Within r2SCAN meta-GGA, Ag8 Sn1 Zn2 in C2/m, #12 is found to have a minimum silver–zinc bond distance d_min of 2.58 angstrom and a minimum silver–tin bond distance d_min of 2.77 angstrom. C24H34N2O12 in P-1, #2 was studied in r2SCAN+rVV10, where its minimum hydrogen–oxygen bond distance d_min equals 0.98 angstrom, its minimum hydrogen–nitrogen bond distance d_min equals 1.03 angstrom, its minimum carbon–hydrogen bond distance d_min equals 1.08 angstrom, its minimum carbon–oxygen bond distance d_min equals 1.23 angstrom and its NN C–C separation equals 1.33 angstrom. Within r2SCAN+rVV10, Ge1 Pb4 S5 in I4, #79 is found to have a minimum germanium–sulfur bond distance d_min of 2.38 angstrom and a minimum lead–sulfur bond distance d_min of 2.91 angstrom. C16H16O5S in P-1, #2 was studied in r2SCAN+rVV10, where its minimum carbon–hydrogen bond distance d_min equals 1.08 angstrom, its minimum carbon–oxygen bond distance d_min equals 1.22 angstrom, its NN C–C separation equals 1.38 angstrom and its minimum oxygen–sulfur bond distance d_min equals 1.43 angstrom.